Computed values

According to hybrid DFT (HSE06), AsCsNa₂Se₄ in I-42m has a unit cell volume of 522.3 Å³, a number of atoms in the cell of 16 and a volume per atom of 32.64 Å³.
At the rMS-RPBEl level, CaY2Te3 in P-3m1 shows a unit cell volume (Z = 1) of 184.4 Å³.
At the r2SCAN+rVV10 level, CoNb₃Te₈ in P-6m2 shows a unit cell volume (12 atoms) of 316.7 Å³.
According to PET-OMat-S (machine-learned potential), Rh₂Si₂Th in I4/mmm has a unit cell volume of 172.4 Å³ and a number of formula units Z of 2.
According to r2SCAN-L, Lu2Si2O7 in C2/m has a unit cell volume of 277.6 Å³, a number of formula units Z of 2 and a volume per atom of 12.62 Å³.
At the DFT (r2SCAN) level, AuLuPd₄ in F-43m shows a unit cell volume of 408.5 Å³, a number of atoms in the cell of 24 and a volume per atom of 17.02 Å³.
At the DFT (r2SCAN) level, Th2Ni6Ru2P in Amm2 shows a unit cell volume of 326.3 Å³ and a number of formula units Z of 2.
At the DFT (r2SCAN) level, Co₂GeV in Fm-3m shows a unit cell volume of 187.4 Å³ and a number of formula units Z of 4.
According to rSCAN, MoAs in P-6m2 has a unit cell volume of 32.26 Å³, a number of formula units Z of 1 and a volume per atom of 16.13 Å³.
At the hybrid DFT (HSE06) level, CMgNiRh₂ in P4/mmm shows a unit cell volume (5 atoms) of 60.76 Å³.
According to DFT (PBEsol), Co₂FePd₄ in R-3m has a unit cell volume (hexagonal axes) of 276.5 Å³, a number of formula units Z of 3 and a volume per atom of 13.17 Å³.
At the rVV10 level, bismuth sulfoiodide (BiSI) in P3m1 shows a unit cell volume of 99.92 Å³ and a number of formula units Z of 1.